First-principles data

With r²SCAN+rVV10, we obtain for rhombohedral Li4Tb3ErTe8 (No. 166) a cell volume V (hexagonal axes) of 1360 Å³ and a number of formula units Z of 3.

Calculations on tetragonal PdNi2In (No. 123) with PET-OMat-S (machine-learned potential) yield a cell volume V (4 atoms) of 56.81 Å³.

Calculations on orthorhombic Si2CGe (No. 31) with DFT (PBEsol) yield a cell volume V (Z = 2) of 117.5 Å³.

With DFT (PBEsol), we obtain for orthorhombic Pt5Cu (No. 38) a cell volume V (12 atoms) of 174.9 Å³.

Calculations on tetragonal Nb5Pd2 (No. 139) with r2SCAN meta-GGA yield a cell volume V (14 atoms) of 240.1 Å³ and a volume per atom of 17.15 Å³.

Calculations on trigonal Cu2Au7 (No. 162) with rMS-RPBEl yield a cell volume V of 144.4 Å³, a number of atoms in the cell of 9 and a volume per atom of 16.05 Å³.

Calculations on cubic MnRhPt6 (No. 225) with r2SCAN meta-GGA yield a cell volume V (32 atoms) of 478.1 Å³.

With DFT (PBE), we obtain for ZnP2O6 (C2/c) a cell volume V (36 atoms) of 433.0 Å³ and a volume per atom of 12.03 Å³.

With rev-vdW-DF2, we obtain for monoclinic Bi3SbTe6 (No. 6) a cell volume V (Z = 1) of 343.6 Å³.

With PBE+D3(BJ), we obtain for BaCaMgTeO6 (F-43m) a cell volume V of 522.9 Å³ and a number of formula units Z of 4.

Calculations on rock-salt AgCl (Fm-3m) with r²SCAN+D3(BJ) yield a cell volume V (Z = 4) of 166.3 Å³ and a volume per atom of 20.78 Å³.

Calculations on Ni3Ga2Al (P-3m1) with r2SCAN meta-GGA yield a cell volume V (6 atoms) of 71.10 Å³.